{"compound": "trigonal CsRbHfBr6", "space_group": "P-31c", "method": "r²SCAN+rVV10", "ΔH_f [eV per atom]": -1.79}
{"compound": "orthorhombic HgCdTeSe", "space_group": "Pmm2", "method": "r²SCAN+rVV10", "ΔH_f [eV per atom]": -0.39}
{"compound": "Fr2CdH4", "space_group": "I4/mmm", "method": "DFT-HSE06", "remark": "doubtful: it includes the strain energy of another functional's geometry", "ΔH_f [eV per atom]": -0.05}
{"compound": "hexagonal Zr6In2Al", "space_group": "P-62m", "method": "DFT-r2SCAN", "ΔH_f [eV per atom]": -0.30}
{"compound": "monoclinic AgVP2O7", "space_group": "P2_1/c", "method": "r²SCAN+U", "ΔH_f [eV per atom]": -2.26}
{"compound": "monoclinic Sb2AsS2", "space_group": "C2/m", "method": "r²SCAN+rVV10", "ΔH_f [eV per atom]": -0.22}
{"compound": "tetragonal Ca2FeIr4Ge3", "space_group": "P-4m2", "method": "DFT-r2SCAN", "ΔH_f [eV per atom]": -0.63}
{"compound": "rhombohedral Re2S3Se", "space_group": "R3m", "method": "r²SCAN+D3(BJ)", "ΔH_f [eV per atom]": -0.35}
{"compound": "monoclinic Sc2PdSi2", "space_group": "C2/m", "method": "PET-OMAD-S (machine-learned potential)", "ΔH_f [eV per atom]": -1.00}
{"compound": "rhombohedral Pd3Be16Zn5H", "space_group": "R3m", "system": "no spin", "method": "DFT-r2SCAN", "ΔH_f [eV per atom]": -0.17}
{"compound": "α-NaAlO2", "method": "TM", "remark": "doubtful: it includes the strain energy of another functional's geometry", "ΔH_f [eV per atom]": -2.65, "experiment": "NaAlO2 (Pna21): formation enthalpy -2.936 eV/atom (298 K)"}
{"compound": "LaAg2Si2", "space_group": "P4/nmm", "method": "DFT-r2SCAN", "ΔH_f [eV per atom]": -0.35}
{"compound": "Rb2KGeBr5", "space_group": "Cmc21", "method": "r²SCAN+rVV10", "ΔH_f [eV per atom]": -1.51}
{"compound": "orthorhombic TiPd2Cu", "space_group": "Pmmn", "method": "DFT-r2SCAN", "ΔH_f [eV per atom]": -0.52}
{"compound": "tetragonal HfTaN", "space_group": "P4/nmm", "method": "DFT-r2SCAN", "ΔH_f [eV per atom]": -1.23}
{"compound": "rhombohedral Ag6MgF8", "space_group": "R-3", "method": "DFT-r2SCAN", "ΔH_f [eV per atom]": -1.67}